Within DFT-LDA, cubic Rb2AuCl [#225] is found to have a lowest ω_opt(Γ) (< 0 if imaginary) of 71.38 cm-1.
C8H7O9Tb [P-1] was studied in r2SCAN+rVV10, where its energy spacing of the two uppermost valence bands equals 0.00 eV.
Within DFT (PBEsol), Ruddlesden–Popper Sr3Ti2O7 [I4/mmm] is found to have a magnetization M of 0.0 μB/atom.
Within r2SCAN+U, monoclinic Sr2BiCrO6 [#12] is found to have an effective density of states in the valence band at 300 K of 5.4e+19 per cm³, an energy separation to the next valence band of the same spin of 0.26 eV and a depth of the opposite-spin valence-band top below the VBM of 1.00 eV.